Within PBEsol, HfZr₂ [I4/mmm, no. 139] is found to have a conventional cell volume (6 atoms) of 132.2 Å³.

Within PBEsol, RuPt₂NiAl₄ [Cmmm, no. 65] is found to have a conventional cell volume (Z = 2) of 213.2 Å³.

Within HSE06+D3, Sr3Pb5TeBr14 [P21/m] is found to have a conventional cell volume of 1363 Å³ and a number of atoms in the cell of 46.

Within PBEsol, MgSi5 [P-6m2] is found to have a conventional cell volume (6 atoms) of 90.93 Å³.

Sc₃RhGa₂ [P4/mmm, no. 123] was studied in PBEsol, where its conventional cell volume equals 105.0 Å³, its number of formula units Z equals 1 and its volume per atom equals 17.50 Å³.

Mg3ZnHg2O6 [Pm] was studied in r2SCAN, where its conventional cell volume (Z = 1) equals 142.1 Å³ and its volume per atom equals 11.84 Å³.

Within PET-MAD-S 1.6 (machine-learned potential), AgGaSiSe₄ [I4̄, no. 82] is found to have a conventional cell volume of 347.0 Å³ and a number of formula units Z of 2.

Within r2SCAN, Pt₄CuAl₃ [Fmmm, no. 69] is found to have a conventional cell volume (Z = 4) of 449.4 Å³ and a volume per atom of 14.04 Å³.

Within rev-vdW-DF2, PtSeI [P-1] is found to have a conventional cell volume of 157.5 Å³ and a number of atoms in the cell of 6.

ilmenite-type MgGeO₃ [R3̄, no. 148] was studied in r2SCAN+D3(BJ), where its conventional cell volume (hexagonal axes) equals 287.9 Å³ and its number of atoms in the cell equals 30.

Ga₂B₄As₃Sb₃ [P3m1, no. 156] was studied in r2SCAN+rVV10, where its conventional cell volume (Z = 1) equals 225.5 Å³ and its volume per atom equals 18.79 Å³.

Within r2SCAN, KNbMoO₆ [Pm, no. 6] is found to have a conventional cell volume (Z = 2) of 234.9 Å³.

Within r2SCAN, ordered BaCaSi₀.₅Ge₀.₅O₄ [Pm, no. 6] is found to have a conventional cell volume (14 atoms) of 218.6 Å³.

HgHfSe₂ [R3̄m, no. 166] was studied in r2SCAN+rVV10, where its conventional cell volume (hexagonal axes, 12 atoms) equals 321.2 Å³.

Ni₃Si [Pm3̄m, no. 221] was studied in PBEsol, where its conventional cell volume equals 41.46 Å³ and its number of formula units Z equals 1.

Al₂P [C2/m, no. 12] was studied in HSE06, where its conventional cell volume equals 201.6 Å³, its number of formula units Z equals 4 and its volume per atom equals 16.80 Å³.

Gd₁₅MnO₂₄ [C2, no. 5] was studied in r2SCAN, where its conventional cell volume equals 1238 Å³, its number of atoms in the cell equals 80 and its volume per atom equals 15.48 Å³.

BaPdAl3 [I4mm] was studied in r2SCAN, where its conventional cell volume (Z = 2) equals 224.3 Å³ and its volume per atom equals 22.43 Å³.

C14 TiCr₂ [P6₃/mmc, no. 194] was studied in PBEsol, where its conventional cell volume equals 155.9 Å³, its number of formula units Z equals 4 and its volume per atom equals 12.99 Å³.

Hg₅SeTe₄ [I4̄, no. 82] was studied in PBEsol, where its conventional cell volume equals 670.2 Å³, its number of formula units Z equals 2 and its volume per atom equals 33.51 Å³.

Within SevenNet-0 (machine-learned potential), perovskite KFeF₃ (remark: not the ground state) is found to have a conventional cell volume (Z = 1) of 72.80 Å³ and a volume per atom of 14.56 Å³.

Within r2SCAN, KHf3N4 [R-3m] is found to have a conventional cell volume (hexagonal axes, 24 atoms) of 318.2 Å³ and a volume per atom of 13.26 Å³.

CsInMo2O8 [R-3] was studied in r2SCAN, where its conventional cell volume (hexagonal axes, 36 atoms) equals 661.3 Å³.

Within PBEsol, Ba2Au6SiGe [P4mm] is found to have a conventional cell volume of 223.5 Å³, a number of atoms in the cell of 10 and a volume per atom of 22.35 Å³.

Sr₂ScReO₆ [Fm3̄m, no. 225] was studied in SevenNet-l3i5 (machine-learned potential), where its conventional cell volume (40 atoms) equals 531.5 Å³.

W2RuNi [P4/mmm] was studied in r2SCAN-L, where its conventional cell volume (Z = 1) equals 56.50 Å³ and its volume per atom equals 14.12 Å³.

CaZrNb₂N₄ [R3̄m, no. 166] was studied in PBE, where its conventional cell volume (hexagonal axes, 24 atoms) equals 283.7 Å³.

Within r2SCAN, SnVSe₂ [P6₃/mmc, no. 194] is found to have a conventional cell volume of 180.9 Å³, a number of formula units Z of 2 and a volume per atom of 22.61 Å³.

Within PET-OMat-S (machine-learned potential), Mn₂NiGe [P4/mmm, no. 123] is found to have a conventional cell volume of 49.01 Å³ and a number of formula units Z of 1.

Ca6SO2I6 [P-31m] was studied in r2SCAN+D3(BJ), where its conventional cell volume equals 428.4 Å³ and its number of formula units Z equals 1.

CuScSe2 [P3m1] was studied in r2SCAN+D4, where its conventional cell volume (4 atoms) equals 82.64 Å³ and its volume per atom equals 20.66 Å³.

Within PBEsol, Ti₂V₂NiZn [I4̄m2, no. 119] is found to have a conventional cell volume of 330.2 Å³ and a number of atoms in the cell of 24.